DFT results

| Crystal | Space group | Case | Functional | Remark | Result |
|---|---|---|---|---|---|
| Nb2NiSe2S4 | C2/m | holes | HSE06 + spin-orbit coupling | - | Seebeck coefficient at 300 K and a carrier concentration of 1e+19 cm⁻³ -5 uV/K; Seebeck coefficient at 300 K and a carrier concentration of 1e+20 cm⁻³ -5 uV/K; Seebeck coefficient at 300 K and a carrier concentration of 1e+21 cm⁻³ 4 uV/K |
| CaBi2O4 | Imma | holes | HSE06 + spin-orbit coupling | - | Seebeck coefficient at 300 K and a carrier concentration of 1e+18 cm⁻³ 612 uV/K; Seebeck coefficient at 300 K and a carrier concentration of 1e+19 cm⁻³ 414 uV/K; Seebeck coefficient at 300 K and a carrier concentration of 1e+20 cm⁻³ 223 uV/K; Seebeck coefficient at 300 K and a carrier concentration of 1e+21 cm⁻³ 69 uV/K |
| CuScS2 | P3m1 | electrons | r²SCAN + spin-orbit coupling | The undoped crystal's own electrons and holes change the coefficient by 10 μV/K or more up to 10¹⁸ per cm³ at 900 K, and the second set's often at heavier doping and lower temperature too. Those values hang on the gap, and on giving electrons and holes the same relaxation time. r2SCAN usually makes a gap too narrow. HSE06 gives these bands a gap of 1.89 eV | Seebeck coefficient at 300 K and a carrier concentration of 1e+18 cm⁻³ -594 uV/K; Seebeck coefficient at 300 K and a carrier concentration of 1e+19 cm⁻³ -396 uV/K; Seebeck coefficient at 300 K and a carrier concentration of 1e+20 cm⁻³ -206 uV/K; Seebeck coefficient at 300 K and a carrier concentration of 1e+21 cm⁻³ -69 uV/K |
| SnO | Pbcm | holes | r²SCAN + spin-orbit coupling | - | Seebeck coefficient at 300 K and a carrier concentration of 1e+18 cm⁻³ 688 uV/K; Seebeck coefficient at 300 K and a carrier concentration of 1e+19 cm⁻³ 490 uV/K; Seebeck coefficient at 300 K and a carrier concentration of 1e+20 cm⁻³ 294 uV/K; Seebeck coefficient at 300 K and a carrier concentration of 1e+21 cm⁻³ 112 uV/K |
| Sn$_{5}$Se$_{7}$ | C2/m | n-type conduction | HSE06 + spin-orbit coupling | - | Seebeck coefficient at 300 K and a carrier concentration of 1e+20 cm⁻³ -11 uV/K; Seebeck coefficient at 300 K and a carrier concentration of 1e+21 cm⁻³ -25 uV/K |
| ZnBeS2 | Pna21 | electrons | r²SCAN + spin-orbit coupling | - | Seebeck coefficient at 300 K and a carrier concentration of 1e+18 cm⁻³ -588 uV/K; Seebeck coefficient at 300 K and a carrier concentration of 1e+19 cm⁻³ -392 uV/K; Seebeck coefficient at 300 K and a carrier concentration of 1e+20 cm⁻³ -209 uV/K; Seebeck coefficient at 300 K and a carrier concentration of 1e+21 cm⁻³ -71 uV/K |
| Zn2Sn2Sb3As | C2 | electrons | r²SCAN + spin-orbit coupling | The undoped crystal's own electrons and holes change the coefficient by 10 μV/K or more up to 10¹⁸ per cm³ at 300 K, up to 10¹⁹ at 600 K and up to 10¹⁹ at 900 K, and the second set's often at heavier doping and lower temperature too. Those values hang on the gap, and on giving electrons and holes the same relaxation time. r2SCAN usually makes a gap too narrow. HSE06 gives these bands a gap of 0.35 eV | Seebeck coefficient at 300 K and a carrier concentration of 1e+20 cm⁻³ -48 uV/K |
| CdIn4As4S | R3m | holes | HSE06 + spin-orbit coupling | - | Seebeck coefficient at 300 K and a carrier concentration of 1e+18 cm⁻³ 345 uV/K; Seebeck coefficient at 300 K and a carrier concentration of 1e+19 cm⁻³ 157 uV/K; Seebeck coefficient at 300 K and a carrier concentration of 1e+20 cm⁻³ 57 uV/K; Seebeck coefficient at 300 K and a carrier concentration of 1e+21 cm⁻³ 25 uV/K |
| Na$_{2}$CdSn | P6$_{3}$/mmc | holes | r²SCAN + spin-orbit coupling | The undoped crystal's own electrons and holes change the coefficient by 10 μV/K or more up to 10²⁰ per cm³ at 300 K, up to 10²⁰ at 600 K and up to 10²⁰ at 900 K, and the second set's often at heavier doping and lower temperature too. Those values, of which some even have their sign reversed, hang on the overlap, and on giving electrons and holes the same relaxation time. r2SCAN can close a real gap | Seebeck coefficient at 300 K and a carrier concentration of 1e+18 cm⁻³ -4 uV/K; Seebeck coefficient at 300 K and a carrier concentration of 1e+19 cm⁻³ -3 uV/K; Seebeck coefficient at 300 K and a carrier concentration of 1e+20 cm⁻³ 9 uV/K; Seebeck coefficient at 300 K and a carrier concentration of 1e+21 cm⁻³ 28 uV/K |
| KBiO$_{2}$ | C2/c | n-type conduction | HSE06 + spin-orbit coupling | - | Seebeck coefficient at 300 K and a carrier concentration of 1e+18 cm⁻³ -452 uV/K; Seebeck coefficient at 300 K and a carrier concentration of 1e+19 cm⁻³ -257 uV/K; Seebeck coefficient at 300 K and a carrier concentration of 1e+20 cm⁻³ -92 uV/K; Seebeck coefficient at 300 K and a carrier concentration of 1e+21 cm⁻³ -22 uV/K |
| double perovskite Ca$_{3}$WO$_{6}$ | - | n-type conduction | HSE06 + spin-orbit coupling | - | Seebeck coefficient at 300 K and a carrier concentration of 1e+18 cm⁻³ -537 uV/K; Seebeck coefficient at 300 K and a carrier concentration of 1e+19 cm⁻³ -342 uV/K; Seebeck coefficient at 300 K and a carrier concentration of 1e+20 cm⁻³ -171 uV/K; Seebeck coefficient at 300 K and a carrier concentration of 1e+21 cm⁻³ -82 uV/K |
| Mg$_{2}$CdSeS$_{2}$ | Cmc2$_{1}$ | n-type conduction | HSE06 + spin-orbit coupling | - | Seebeck coefficient at 300 K and a carrier concentration of 1e+18 cm⁻³ -309 uV/K; Seebeck coefficient at 300 K and a carrier concentration of 1e+19 cm⁻³ -132 uV/K; Seebeck coefficient at 300 K and a carrier concentration of 1e+20 cm⁻³ -35 uV/K |
| Cu$_{2}$InBSe$_{4}$ | I-4 | n-type conduction | HSE06 + spin-orbit coupling | - | Seebeck coefficient at 300 K and a carrier concentration of 1e+18 cm⁻³ -248 uV/K; Seebeck coefficient at 300 K and a carrier concentration of 1e+19 cm⁻³ -91 uV/K; Seebeck coefficient at 300 K and a carrier concentration of 1e+20 cm⁻³ -27 uV/K |
| Zr$_{3}$Ni$_{3}$Sb$_{4}$ | I-43d | holes | r²SCAN + spin-orbit coupling | The undoped crystal's own electrons and holes change the coefficient by 10 μV/K or more up to 10¹⁹ per cm³ at 600 K and up to 10²⁰ at 900 K, and the second set's often at heavier doping and lower temperature too. Those values, of which some even have their sign reversed, hang on the gap, and on giving electrons and holes the same relaxation time. HSE06 gives these bands a gap of 0.55 eV | Seebeck coefficient at 300 K and a carrier concentration of 1e+18 cm⁻³ 678 uV/K; Seebeck coefficient at 300 K and a carrier concentration of 1e+19 cm⁻³ 480 uV/K; Seebeck coefficient at 300 K and a carrier concentration of 1e+20 cm⁻³ 284 uV/K; Seebeck coefficient at 300 K and a carrier concentration of 1e+21 cm⁻³ 110 uV/K |
| BaAgAuSiTe4 | C2 | holes | r²SCAN + spin-orbit coupling | The undoped crystal's own electrons and holes change the coefficient by 10 μV/K or more up to 10¹⁸ per cm³ at 300 K, up to 10¹⁹ at 600 K and up to 10¹⁹ at 900 K, and the second set's often at heavier doping and lower temperature too. Those values hang on the gap, and on giving electrons and holes the same relaxation time. r2SCAN usually makes a gap too narrow. HSE06 gives these bands a gap of 0.44 eV | Seebeck coefficient at 300 K and a carrier concentration of 1e+18 cm⁻³ 440 uV/K; Seebeck coefficient at 300 K and a carrier concentration of 1e+19 cm⁻³ 268 uV/K; Seebeck coefficient at 300 K and a carrier concentration of 1e+20 cm⁻³ 83 uV/K |
| Sr$_{4}$PtTi$_{3}$O$_{12}$ | P4/m | holes | r²SCAN + spin-orbit coupling | The undoped crystal's own electrons and holes change the coefficient by 10 μV/K or more up to 10¹⁸ per cm³ at 900 K, and the second set's often at heavier doping and lower temperature too. Those values hang on the gap, and on giving electrons and holes the same relaxation time. r2SCAN usually makes a gap too narrow. HSE06 gives these bands a gap of 2.66 eV | Seebeck coefficient at 300 K and a carrier concentration of 1e+18 cm⁻³ 660 uV/K; Seebeck coefficient at 300 K and a carrier concentration of 1e+19 cm⁻³ 462 uV/K; Seebeck coefficient at 300 K and a carrier concentration of 1e+20 cm⁻³ 267 uV/K; Seebeck coefficient at 300 K and a carrier concentration of 1e+21 cm⁻³ 85 uV/K |
| Cd$_{3}$ZnO$_{4}$ | P-43m | n-type conduction | r²SCAN + spin-orbit coupling | The undoped crystal's own electrons and holes change the coefficient by 10 μV/K or more up to 10¹⁸ per cm³ at 600 K and up to 10¹⁹ at 900 K, and the second set's often at heavier doping and lower temperature too. Those values hang on the gap, and on giving electrons and holes the same relaxation time. r2SCAN usually makes a gap too narrow. HSE06 gives these bands a gap of 1.21 eV | Seebeck coefficient at 300 K and a carrier concentration of 1e+18 cm⁻³ -156 uV/K; Seebeck coefficient at 300 K and a carrier concentration of 1e+19 cm⁻³ -60 uV/K |
| BaAgInF$_{6}$ | P312 | holes | HSE06 + spin-orbit coupling | The holes are so heavy that they may hop rather than move in bands, which the calculation assumes | Seebeck coefficient at 300 K and a carrier concentration of 1e+18 cm⁻³ 832 uV/K; Seebeck coefficient at 300 K and a carrier concentration of 1e+19 cm⁻³ 634 uV/K; Seebeck coefficient at 300 K and a carrier concentration of 1e+20 cm⁻³ 436 uV/K; Seebeck coefficient at 300 K and a carrier concentration of 1e+21 cm⁻³ 237 uV/K |
| Ba6ZrS8 | Fm-3m | holes | r²SCAN + spin-orbit coupling | - | Seebeck coefficient at 300 K and a carrier concentration of 1e+18 cm⁻³ 694 uV/K; Seebeck coefficient at 300 K and a carrier concentration of 1e+19 cm⁻³ 497 uV/K; Seebeck coefficient at 300 K and a carrier concentration of 1e+20 cm⁻³ 304 uV/K; Seebeck coefficient at 300 K and a carrier concentration of 1e+21 cm⁻³ 124 uV/K |
| GeRuSe | Pmn2$_{1}$ | n-type conduction | HSE06 + spin-orbit coupling | - | Seebeck coefficient at 300 K and a carrier concentration of 1e+18 cm⁻³ -487 uV/K; Seebeck coefficient at 300 K and a carrier concentration of 1e+19 cm⁻³ -294 uV/K; Seebeck coefficient at 300 K and a carrier concentration of 1e+20 cm⁻³ -137 uV/K; Seebeck coefficient at 300 K and a carrier concentration of 1e+21 cm⁻³ -43 uV/K |
| Ba$_{5}$B$_{4}$O$_{10}$F$_{2}$ | C2/c | holes | HSE06 + spin-orbit coupling | The holes are so heavy that they may hop rather than move in bands, which the calculation assumes | Seebeck coefficient at 300 K and a carrier concentration of 1e+18 cm⁻³ 678 uV/K; Seebeck coefficient at 300 K and a carrier concentration of 1e+19 cm⁻³ 480 uV/K; Seebeck coefficient at 300 K and a carrier concentration of 1e+20 cm⁻³ 282 uV/K; Seebeck coefficient at 300 K and a carrier concentration of 1e+21 cm⁻³ 90 uV/K |
| Ba$_{3}$Sc$_{4}$O$_{9}$ | R-3 | n-type conduction | HSE06 + spin-orbit coupling | - | Seebeck coefficient at 300 K and a carrier concentration of 1e+18 cm⁻³ -700 uV/K; Seebeck coefficient at 300 K and a carrier concentration of 1e+19 cm⁻³ -501 uV/K; Seebeck coefficient at 300 K and a carrier concentration of 1e+20 cm⁻³ -304 uV/K; Seebeck coefficient at 300 K and a carrier concentration of 1e+21 cm⁻³ -118 uV/K |
| Cu$_{2}$SO$_{4}$ | Fddd | holes | HSE06 + spin-orbit coupling | - | Seebeck coefficient at 300 K and a carrier concentration of 1e+18 cm⁻³ 732 uV/K; Seebeck coefficient at 300 K and a carrier concentration of 1e+19 cm⁻³ 534 uV/K; Seebeck coefficient at 300 K and a carrier concentration of 1e+20 cm⁻³ 336 uV/K; Seebeck coefficient at 300 K and a carrier concentration of 1e+21 cm⁻³ 145 uV/K |
| HfZrO4 | P21/c | holes | r²SCAN + spin-orbit coupling | - | Seebeck coefficient at 300 K and a carrier concentration of 1e+18 cm⁻³ 582 uV/K; Seebeck coefficient at 300 K and a carrier concentration of 1e+19 cm⁻³ 384 uV/K; Seebeck coefficient at 300 K and a carrier concentration of 1e+20 cm⁻³ 195 uV/K; Seebeck coefficient at 300 K and a carrier concentration of 1e+21 cm⁻³ 59 uV/K |